Within DFT (r2SCAN), Ba3YFeO6 (R-3c) (remark: another spin order may be lower) is found to have a net magnetic moment of 5.00 μB per formula unit. Within DFT (r2SCAN), Y2Ir (Pnma, orthorhombic) is found to have a net magnetic moment of 0.00 μB per formula unit. Mn2NiMoO6 (R3, rhombohedral) was studied in AM05, where its net magnetic moment equals 7.95 μB per formula unit. Mg2MnTaO6 (P1, triclinic) was studied in r2SCAN+U, where its net magnetic moment equals 4.0 μB per formula unit. NiTeO4 (P2_1/c, monoclinic) was studied in DFT (r2SCAN), where its net magnetic moment equals 0.00 μB per formula unit. Within DFT (r2SCAN), Ra4ThO6 (R-3c, rhombohedral) is found to have a net magnetic moment of 0.00 μB per formula unit. Within r2SCAN+D4, CdI3 (Pmmn) is found to have a net magnetic moment of 0.00 μB per formula unit. Within DFT (LDA), NaSc2FeO6 (R-3, rhombohedral) (remark: another spin order may be lower) is found to have a net magnetic moment of 3.0 μB per formula unit.